Computed values

We ran DFT-r2SCAN on LaCo2Ni3 (space group Pmma) and found that its magnitude of CQ(Co) is 50.0 MHz and its Co NQR frequency ν_NQR (highest line) is 10.4 MHz.
We ran DFT-r2SCAN on BaIrZnIn2 (space group P4/mmm) and found that its magnitude of CQ(Zn) is 44.1 MHz, its Zn NQR frequency ν_NQR (highest line) is 13.2 MHz, its electric field gradient Vzz at In is -36.1 ×10²¹ V/m², its asymmetry parameter η of the In EFG tensor is 0.07, its magnitude of CQ(In) is 675 MHz and its In NQR frequency ν_NQR (highest line) is 112 MHz.
We ran DFT-r2SCAN on NH4Li2Be2F7 (space group Pnma) and found that its magnitude of CQ(Be) is 0.207 MHz, its Be NQR frequency ν_NQR (highest line) is 0.112 MHz, its electric field gradient Vzz at N is -0.36 ×10²¹ V/m², its asymmetry parameter η of the N EFG tensor is 0.43, its magnitude of CQ(N) is 0.176 MHz and its N NQR frequency ν_NQR (highest line) is 0.151 MHz.
We ran r2SCAN+rVV10 on RbAgSbCl6 (space group P312) and found that its magnitude of CQ(Cl) is 32.9 MHz and its Cl NQR frequency ν_NQR (highest line) is 16.7 MHz.
When SrCaMnSe3 (space group Pnma) is calculated with r2SCAN+rVV10, the magnitude of CQ(Ca) is 0.765 MHz, the Ca NQR frequency ν_NQR (highest line) is 0.154 MHz, the electric field gradient Vzz at Mn is 0.73 ×10²¹ V/m², the asymmetry parameter η of the Mn EFG tensor is 0.21, the magnitude of CQ(Mn) is 5.81 MHz and the Mn NQR frequency ν_NQR (highest line) is 1.73 MHz.
We ran DFT-r2SCAN on Ca2Pd4GaSn3 (space group P-4m2) and found that its magnitude of CQ(Ga) is 11.1 MHz and its Ga NQR frequency ν_NQR (highest line) is 5.57 MHz.
We ran r2SCAN+rVV10 on C12H18Cl4N2OZn (space group P-1) and found that its magnitude of CQ(O) is 7.86 MHz and its O NQR frequency ν_NQR (highest line) is 2.12 MHz.
We ran r2SCAN+U on ZnCoF4 (space group P21/c) and found that its magnitude of CQ(Co) is 98.9 MHz and its Co NQR frequency ν_NQR (highest line) is 21.2 MHz.
When Ta2VW5 (space group I4/mmm) is calculated with DFT-r2SCAN, the magnitude of CQ(V) is 0.733 MHz and the V NQR frequency ν_NQR (highest line) is 0.157 MHz.
When Rb2Sc2USe6 (space group C2/m) is calculated with r2SCAN+rVV10, the magnitude of CQ(Sc) is 0.805 MHz and the Sc NQR frequency ν_NQR (highest line) is 0.171 MHz.
We ran DFT-r2SCAN on La2Pd4GaAs3 (space group P-4m2) and found that its magnitude of CQ(Ga) is 31.6 MHz and its Ga NQR frequency ν_NQR (highest line) is 15.8 MHz.
When La4AsNSe2 (space group P2/m) is calculated with r2SCAN+rVV10, the magnitude of CQ(N) is 0.276 MHz and the N NQR frequency ν_NQR (highest line) is 0.220 MHz.